{"formula": "Zr₂MnZn₃", "sg": "R3̄m, rhombohedral", "xc": "r2SCAN", "mean Bader basin volume (Zr) [Å³]": 16.9, "mean Bader basin volume (Mn) [Å³]": 16.2, "mean Bader basin volume (Zn) [Å³]": 16.7}
{"formula": "Sc₄BBr₂Cl₃", "sg": "C2/m, monoclinic", "xc": "r2SCAN", "mean Bader basin volume (Sc) [Å³]": 11.4, "mean Bader basin volume (B) [Å³]": 22.1, "mean Bader basin volume (Br) [Å³]": 31.9, "mean Bader basin volume (Cl) [Å³]": 28.9}
{"formula": "CN₃SO₂F₃", "sg": "P2₁/c, monoclinic", "xc": "r²SCAN+rVV10", "mean Bader basin volume (C) [Å³]": 3.2, "mean Bader basin volume (N) [Å³]": 13.9, "mean Bader basin volume (S) [Å³]": 5.8, "mean Bader basin volume (O) [Å³]": 18.4, "mean Bader basin volume (F) [Å³]": 15.1}
{"formula": "Fr₃Na(O₂)₄", "sg": "I4̄2m, tetragonal", "xc": "r2SCAN", "mean Bader basin volume (Fr) [Å³]": 40.5, "mean Bader basin volume (Na) [Å³]": 9.0, "mean Bader basin volume (O) [Å³]": 17.5}
{"formula": "HfNiAuAl", "sg": "P-3m1", "xc": "r2SCAN", "mean Bader basin volume (Hf) [Å³]": 13.9, "mean Bader basin volume (Ni) [Å³]": 17.8, "mean Bader basin volume (Au) [Å³]": 25.1, "mean Bader basin volume (Al) [Å³]": 8.2}
{"formula": "Nb₂S", "sg": "C2/m, monoclinic", "xc": "r2SCAN", "mean Bader basin volume (Nb) [Å³]": 15.9, "mean Bader basin volume (S) [Å³]": 21.2}
{"formula": "K₄La₃YS₈", "sg": "R3̄m, rhombohedral", "xc": "r²SCAN+rVV10", "mean Bader basin volume (K) [Å³]": 21.3, "mean Bader basin volume (La) [Å³]": 21.3, "mean Bader basin volume (Y) [Å³]": 15.1, "mean Bader basin volume (S) [Å³]": 35.3}
{"formula": "ScGeTe3", "sg": "P21/m", "xc": "r²SCAN+rVV10", "mean Bader basin volume (Sc) [Å³]": 11.8, "mean Bader basin volume (Ge) [Å³]": 19.6, "mean Bader basin volume (Te) [Å³]": 39.0}
{"formula": "K₄SnO₄", "sg": "P1̄, triclinic", "xc": "r2SCAN", "mean Bader basin volume (K) [Å³]": 20.6, "mean Bader basin volume (Sn) [Å³]": 14.9, "mean Bader basin volume (O) [Å³]": 20.0}
{"formula": "SrIn₃Al", "sg": "I4mm, tetragonal", "xc": "r2SCAN", "mean Bader basin volume (Sr) [Å³]": 22.0, "mean Bader basin volume (In) [Å³]": 31.4, "mean Bader basin volume (Al) [Å³]": 19.6}
{"formula": "CsAc(SeO₃)₂", "sg": "C2/c, monoclinic", "xc": "r2SCAN", "mean Bader basin volume (Cs) [Å³]": 35.9, "mean Bader basin volume (Ac) [Å³]": 21.9, "mean Bader basin volume (Se) [Å³]": 16.6, "mean Bader basin volume (O) [Å³]": 17.6}
{"formula": "Sr₂Ni₃P₃", "sg": "Immm, orthorhombic", "xc": "r2SCAN", "mean Bader basin volume (Sr) [Å³]": 16.6, "mean Bader basin volume (Ni) [Å³]": 14.1, "mean Bader basin volume (P) [Å³]": 20.0}
{"formula": "MgMnIn₂Br₆", "sg": "P1̄, triclinic", "xc": "r²SCAN+U+rVV10", "mean Bader basin volume (Mg) [Å³]": 5.9, "mean Bader basin volume (Mn) [Å³]": 12.0, "mean Bader basin volume (In) [Å³]": 30.9, "mean Bader basin volume (Br) [Å³]": 34.5}
{"formula": "TiPO₄", "sg": "Pnma, orthorhombic", "xc": "r²SCAN+U", "mean Bader basin volume (Ti) [Å³]": 8.7, "mean Bader basin volume (P) [Å³]": 2.7, "mean Bader basin volume (O) [Å³]": 15.1}
{"formula": "KCuHg₂Br₆", "sg": "P1, triclinic", "xc": "r²SCAN+rVV10", "mean Bader basin volume (K) [Å³]": 22.2, "mean Bader basin volume (Cu) [Å³]": 15.8, "mean Bader basin volume (Hg) [Å³]": 25.8, "mean Bader basin volume (Br) [Å³]": 37.6}
{"formula": "Mg₈AuGa₂", "sg": "C2/m, monoclinic", "xc": "r2SCAN", "mean Bader basin volume (Mg) [Å³]": 8.4, "mean Bader basin volume (Au) [Å³]": 54.6, "mean Bader basin volume (Ga) [Å³]": 49.8}